First-principles data

| Crystal | Space group | Functional | Remark | Result |
|---|---|---|---|---|
| CsSiSe3 | P-1 | r2SCAN-L | - | volume of the conventional unit cell (Z = 2) 332.5 Å³; volume per atom 33.25 Å³ |
| Li₄Ni₃V₃Sb₂O₁₆ | #12 | r2SCAN+U | - | unit-cell volume (Z = 2) 598.6 Å³ |
| Mo4Pd4AgAu3 | C2 | DFT-PBEsol | - | unit cell volume 366.5 Å³; number of formula units Z 2; volume per atom 15.27 Å³ |
| Ir₂Cu₂Pt | #12 | DFT (LDA) | - | unit-cell volume 130.9 Å³; number of atoms in the cell 10; volume per atom 13.09 Å³ |
| tetragonal zircon BiVO₄ | #141 | DFT-PBEsol | - | unit-cell volume 342.0 Å³; number of formula units Z 4 |
| Cs₆O | #139 | DFT-r2SCAN | - | cell volume V 1132 Å³; number of formula units Z 2 |
| Mn₁₀FeNiCo₈ | #139 | DFT-r2SCAN | doubtful | conventional cell volume (Z = 2) 464.9 Å³ |
| MgZnSe₂ | #156 | LAK | - | unit cell volume 100.6 Å³; number of formula units Z 1; volume per atom 25.15 Å³ |
| TiTaSi₂ | #25 | DFT-PBEsol | - | unit cell volume 59.63 Å³; number of formula units Z 1 |
| ScNiGe₂ | #166 | DFT-r2SCAN | - | unit cell volume (hexagonal axes) 193.0 Å³; number of formula units Z 3 |
| cubic Laves phase LaAl2 | Fd-3m | optB88-vdW | - | conventional cell volume (Z = 8) 539.3 Å³ |
| Au2Ti5Sn17O48 | C2 | r2SCANh | - | unit-cell volume (Z = 2) 1680 Å³ |
| SrPbSO₆ | #149 | DFT-r2SCAN | - | unit cell volume (9 atoms) 121.0 Å³; volume per atom 13.45 Å³ |
| Bi₂CoAlO₆ | #123 | CHGNet 0.3.0 (machine-learned potential) | - | unit-cell volume (10 atoms) 110.7 Å³ |
| K3Cu3Th2S7 | Cmcm | rVV10 | - | volume of the conventional unit cell 1426 Å³; number of atoms in the cell 60; volume per atom 23.77 Å³ |
| YCd4BiO4 | P4/mmm | DFT-r2SCAN | - | cell volume 183.4 Å³; number of formula units Z 1 |
| RbAgC2 | P4/mmm | DFT-HSE06 | - | conventional cell volume (Z = 1) 110.2 Å³ |
| AlIrO4 | Cmmm | DFT-r2SCAN | - | unit-cell volume (12 atoms) 118.2 Å³ |
| BaSb₂O₆ | #162 | DFT-PBEsol | - | cell volume V 141.7 Å³; number of formula units Z 1 |
| Li₃PS₄ | #215 | revTPSS | - | unit cell volume (Z = 1) 212.6 Å³; volume per atom 26.57 Å³ |
| NiMnF₄ | #109 | DFT-r2SCAN | - | cell volume V (Z = 4) 287.5 Å³; volume per atom 11.98 Å³ |
| In₃Ga₃Sb₄As₂ | #156 | PET-MAD-S 1.6+D3(BJ) (machine-learned potential) | - | unit cell volume (12 atoms) 351.7 Å³ |
| Ba₂PbWO₆ | #87 | DFT-r2SCAN | - | unit cell volume (20 atoms) 322.2 Å³; volume per atom 16.11 Å³ |
| Na2Si2O5 | Pbcm | DFT-r2SCAN | - | unit-cell volume 508.3 Å³; number of atoms in the cell 36 |